r2SCAN+rVV10 with HSE06 band edges gives an In-for-Cd substitution in CdTe₃Zn₂ in Cc a no. of unpaired e⁻ (charge +1) of 0.00, a no. of unpaired e⁻ (charge 0) of 1 and a no. of unpaired e⁻ (charge -1) of 0.00.

r2SCAN+rVV10 shifted to the HSE06 gap predicts that C₈H₁₀Mn₃N₈O₁₀ in P2₁/c has a photon energy hν at the 1 per micron onset of direct absorption of 3.00 eV, a calculated blueshift of the absorption onset from the bandgap of 0.05 eV, a photon energy hν at the 10 per micron onset of direct absorption of 3.90 eV, a direct-transition absorption coefficient α(589 nm) of 0.00 per μm and a maximum theoretical PV efficiency for a 0.5-micrometer-thick absorber (direct absorption only) of 2.4 %.

r2SCAN meta-GGA gives CoPt₂ in Immm a mean atomic volume of 14.1 A^3/atom.

r2SCAN meta-GGA predicts that InNb₆Ru in Pm-3 has a phonon energy at 50% accumulation of the 77 K electrical resistivity of 16 meV.

r2SCAN meta-GGA predicts that Ag₂Ga₂Zn in Cmc2₁ has an unscreened intraband plasma energy of 6.32 eV, a lowest principal unscreened plasma frequency of 5.76 eV, a lowest-energy plasmon of 12.34 eV, a plasmonic figure of merit −ε′/ε″ at 633 nm of 0.77, a solar absorptance of an opaque sample of 24 % and a luminous transmittance of a 10 nm thick film of 17 %.

r2SCAN+rVV10 gives Ag3TaSe4 in P-43m an incompressibility of 24 GPa.

r2SCAN meta-GGA gives Cu₃N₈S₆Zr₈ in R-3m a mean atomic volume of 14.7 A^3/atom.

HSE06 hybrid DFT predicts that a Mo-for-As substitution in Ag₂AsO₆V in P-1 has an E(+1/0) - E_VBM of 1.97 eV and an E_CBM - E(+1/0) of 0.94 eV.